With GGA-PBEsol, we obtain for YInP₂O₈ (I4̄m2) a bulk modulus of 145 GPa.

With r2SCAN meta-GGA, we obtain for intermetallic Ni₃Pt₃Ga₂ (Pmmm) a bulk modulus of 216 GPa.

With r2SCAN meta-GGA, we obtain for Ti₁₀Sb₆P (P3̄1m) a bulk modulus of 126 GPa.

Calculations on Pa₂GeS (P6₃/mmc) with r2SCAN meta-GGA yield a bulk modulus of 120 GPa.

Calculations on the strontium iron oxide Sr₂Fe₃O₈ (P1̄) with r2SCAN meta-GGA yield a bulk modulus of 99 GPa.

With GGA-PBEsol, we obtain for intermetallic NaMgLaAg (F4̄3m) a bulk modulus of 36 GPa.

Calculations on scandium(III) telluride (R3̄c) with r²SCAN+rVV10 yield a bulk modulus of 54 GPa.

With r2SCAN meta-GGA, we obtain for the zirconium titanium tin silicide Zr₃Ti₃Sn₂Si (P6̄2m) a bulk modulus of 120 GPa.